Task: estimate the DFT (r2SCAN) result for the B_Y + Y_B antisite pair in yttrium dodecaboride (YB₁₂) [Fm3̄m] (charge: 0) (remark: ends as another defect, in which an exchanged atom lies far from the site that it was given).
Answer: formation energy of a pair of neighbouring anti-site defects 9.43 eV

Q: What does HSE06+SOC give for negative charge carriers (e⁻) in SrC₂O₄·H₂O [P1̄]?
A: The thermoelectric power (TEP) at room temperature with doping of 1e+18 per cubic centimetre is -677 uV/K, the thermoelectric power (TEP) at room temperature with doping of 1e+19 per cubic centimetre is -479 uV/K, the thermoelectric power (TEP) at room temperature with doping of 1e+20 per cubic centimetre is -284 uV/K and the thermoelectric power (TEP) at room temperature with doping of 1e+21 per cubic centimetre is -108 uV/K.